We ran r2SCAN+rVV10 on ordered BaSe0.25S0.75 (P2/m) (at 600 K) and found that its lattice thermal conductivity within one 100 nm grain (a) is 1.3 W/(m K), its lattice thermal conductivity within one 100 nm grain (b) is 1.4 W/(m K) and its lattice thermal conductivity within one 100 nm grain (c) is 1.6 W/(m K). We ran r2SCAN+rVV10 on BiMgO2F (P4mm) (at 600 K) and found that its lattice thermal conductivity within one 100 nm grain (a) is 3.3 W/(m K), its lattice thermal conductivity within one 100 nm grain (b) is 3.3 W/(m K) and its lattice thermal conductivity within one 100 nm grain (c) is 1.0 W/(m K). When La3BeSbS7 (P63) (at 600 K) is calculated with r2SCAN meta-GGA, the lattice thermal conductivity within one 100 nm grain (a) is 0.60 W/(m K), the lattice thermal conductivity within one 100 nm grain (b) is 0.60 W/(m K) and the lattice thermal conductivity within one 100 nm grain (c) is 0.73 W/(m K). When Si2Se (Cmcm) (at 600 K) is calculated with r2SCAN+rVV10, the lattice thermal conductivity within one 100 nm grain (a) is 9.4 W/(m K), the lattice thermal conductivity within one 100 nm grain (b) is 0.57 W/(m K) and the lattice thermal conductivity within one 100 nm grain (c) is 9.6 W/(m K). We ran r2SCAN+U on Ca2V3O8 (P63) (at 300 K) and found that its lattice thermal conductivity within one 100 nm grain (a) is 3.0 W/(m K), its lattice thermal conductivity within one 100 nm grain (b) is 3.0 W/(m K) and its lattice thermal conductivity within one 100 nm grain (c) is 1.9 W/(m K). When RbGa3 (I-4m2) (at 600 K) is calculated with r2SCAN meta-GGA, the lattice thermal conductivity within one 100 nm grain (a) is 0.69 W/(m K), the lattice thermal conductivity within one 100 nm grain (b) is 0.69 W/(m K) and the lattice thermal conductivity within one 100 nm grain (c) is 0.74 W/(m K). When NaMnP (P4/nmm) (at 600 K) is calculated with r2SCAN meta-GGA, the lattice thermal conductivity within one 100 nm grain (a) is 2.8 W/(m K), the lattice thermal conductivity within one 100 nm grain (b) is 2.8 W/(m K) and the lattice thermal conductivity within one 100 nm grain (c) is 1.1 W/(m K). We ran r2SCAN+rVV10 on InPSe2S2 (P1) (at 600 K) and found that its lattice thermal conductivity within one 100 nm grain (a) is 0.93 W/(m K), its lattice thermal conductivity within one 100 nm grain (b) is 0.92 W/(m K) and its lattice thermal conductivity within one 100 nm grain (c) is 1.1 W/(m K).